r²SCAN predicts that Y8C3NS4 (space group R-3m) has an imaginary dielectric function ε2 (interband only) at 3 eV of 4.6 and an imaginary dielectric function ε2 (interband only) at 5 eV of 6.7.
r²SCAN predicts that HgNaRb2F6 (space group I4/mmm) has a magnetic moment per atom of 0.10 Bohr magnetons per atom.
r²SCAN predicts that Ti4N3S (space group P63/mmc) has a G-modulus of 163 GPa, an E of 398 GPa, a Poisson's ratio σ of 0.22, a ρ_calc of 5.15 g/cc, a bulk modulus B of 241 GPa and an AU of 0.06.
r²SCAN gives SrCuGe2 (space group Cmcm) a volume per atom of 20.7 Å^3/atom.
r²SCAN predicts that Cu2Ca3SrO6 (space group Cm) has an effective mass of holes in the b direction of 0.29 m_0 and a valence-band hole effective mass at an angle of 4° to a of 8.4 m_0.
r²SCAN predicts that NbTiMn4 (space group F-43m) (remark: doubtful) has a lowest zone-centre optic mode frequency (negative when imaginary) of 168.2 cm-1.
r2SCAN+rVV10 predicts that CaO(100) (Fm-3m) on a LiTaO3(11-20) (R3c) substrate has a work of separation W_sep of 1.02 J/m², a minimum atom–atom distance between film and substrate of 1.85 Å and an interface dipole of -1.45 eV.
r²SCAN gives AuPtHf (space group I4mm) an imaginary dielectric function ε2 (interband only) at 0.5 eV of 0.15, an imaginary dielectric function ε2 (interband only) at 0.75 eV of 2.0, an imaginary dielectric function ε2 (interband only) at 1 eV of 4.1, an imaginary dielectric function ε2 (interband only) at 1.25 eV of 6.6, an imaginary dielectric function ε2 (interband only) at 1.5 eV of 13 and an imaginary dielectric function ε2 (interband only) at 2 eV of 7.9.